Sr3Sc2ZrAs6 (C2/m)
functional: r2SCAN+rVV10
4d-projected local density of states at the Fermi level per eV per strontium atom: 0.22
3d-projected local density of states at the Fermi level per eV per scandium atom: 0.17
4d-projected local density of states at the Fermi level per eV per zirconium atom: 0.18
4s-projected local density of states at the Fermi level per eV per arsenic atom: 0.006
4p-projected local density of states at the Fermi level per eV per arsenic atom: 0.60

AgCu$_2$Pd$_6$ (P$\bar{6}$m2, no. 187)
functional: r2SCAN
4d-projected local density of states at the Fermi level per eV per palladium atom: 1.26
3d-projected local density of states at the Fermi level per eV per copper atom: 0.37
4d-projected local density of states at the Fermi level per eV per silver atom: 0.058

Mg3Rh4In (R-3m)
functional: r2SCAN
4d-projected local density of states at the Fermi level per eV per rhodium atom: 0.54
5s-projected local density of states at the Fermi level per eV per indium atom: 0.063
5p-projected local density of states at the Fermi level per eV per indium atom: 0.36

AlAu$_3$Pd$_6$ (P2$_1$/m, no. 11)
functional: r2SCAN
4d-projected local density of states at the Fermi level per eV per palladium atom: 0.52
5d-projected local density of states at the Fermi level per eV per gold atom: 0.18
3p-projected local density of states at the Fermi level per eV per aluminum atom: 0.21

Ga$_2$Pd$_5$ (Pnma, no. 62)
functional: r2SCAN
4d-projected local density of states at the Fermi level per eV per palladium atom: 0.19
4s-projected local density of states at the Fermi level per eV per gallium atom: 0.071
4p-projected local density of states at the Fermi level per eV per gallium atom: 0.22

Ni$_2$Co$_7$ (P$\bar{3}$1m, no. 162)
functional: r2SCAN
3d-projected local density of states at the Fermi level per eV per cobalt atom: 0.78
3d-projected local density of states at the Fermi level per eV per nickel atom: 0.84

Al$_5$Cu$_2$ (C2/c, no. 15)
functional: r2SCAN
3d-projected local density of states at the Fermi level per eV per copper atom: 0.061
3p-projected local density of states at the Fermi level per eV per aluminum atom: 0.18

Sr4Nb3O10 (I4/mmm)
functional: r2SCAN
4d-projected local density of states at the Fermi level per eV per strontium atom: 0.069
4d-projected local density of states at the Fermi level per eV per niobium atom: 1.06
2p-projected local density of states at the Fermi level per eV per oxygen atom: 0.060